Calculated properties

According to r2SCAN, Ba3MgAg2 (space group P4/mmm) has a C11 of 36.9 GPa, a C12 of 13.7 GPa, a C13 of 16.1 GPa, a C33 of 32.5 GPa, a C44 of 12.9 GPa and a C66 of 13.3 GPa.

At the r2SCAN level, MgHgO2 (space group R-3m) shows a C11 of 154 GPa, a C12 of 49.8 GPa, a C13 of 55.2 GPa, a C33 of 433 GPa, a C44 of 3.7 GPa and a C14 of 1.5 GPa.

At the r2SCAN level, Ba2Sc2O5 (space group Ima2) shows a C44 of 47.9 GPa, a C55 of 56.9 GPa and a C66 of 56.3 GPa.

According to r2SCAN, TaPd2Pt8 (space group C2/m) has a C11 of 362 GPa, a C12 of 220 GPa, a C13 of 170 GPa, a C22 of 324 GPa, a C23 of 216 GPa and a C33 of 350 GPa.

At the r2SCAN level, BaOs2P2 (space group I4/mmm) shows a C11 of 235 GPa, a C12 of 101 GPa, a C13 of 60.7 GPa, a C33 of 112 GPa, a C44 of 31.2 GPa and a C66 of 116 GPa.

At the r2SCAN+rVV10 level, Ba4RhPd (space group C2/c) shows a C46 of 0.0 GPa.

According to r2SCAN+U, gadolinite-(Y) (Y2Be2FeSi2O10) has a C11 of 289 GPa, a C12 of 88.2 GPa, a C13 of 94.2 GPa, a C22 of 253 GPa, a C23 of 102 GPa and a C33 of 325 GPa.

At the r2SCAN level, Mg3Al2N4 (space group C2/c) shows a C46 of -47.1 GPa.

At the r2SCAN level, Ba6RhPdAu2 (space group R3) shows a C15 of -0.7 GPa.

At the r2SCAN level, Sr2Cu(PO4)2 (space group C2/m) shows a C46 of 4.2 GPa.

At the r2SCAN+rVV10 and r2SCAN level, Zn(NH3)CO3 (space group Pna21) shows a C11 of 38.7 GPa, a C12 of 18.5 GPa, a C13 of 14.4 GPa, a C22 of 61.1 GPa, a C23 of 29.0 GPa and a C33 of 27.2 GPa.

At the r2SCAN+rVV10 level, SnGe2As3 (space group C2/m) shows a C44 of 19.3 GPa, a C55 of 15.8 GPa, a C66 of 35.4 GPa, a C15 of 14.2 GPa, a C25 of 7.9 GPa and a C35 of 14.4 GPa.

According to r2SCAN+rVV10, Sr3Au2Bi2 (space group C2/m) has a C46 of 0.9 GPa.

At the r2SCAN level, ordered ZnSiAs1.5P0.5 (space group C2) shows a C46 of 0.9 GPa.

According to r2SCAN+rVV10, K2TcI6 (space group P21/c) has a C44 of 9.4 GPa, a C55 of 8.4 GPa, a C66 of 4.3 GPa, a C15 of 1.2 GPa, a C25 of 0.7 GPa and a C35 of -1.4 GPa.

According to r2SCAN, SrRu(BO3)2 (space group R-3) has a C15 of -16.7 GPa.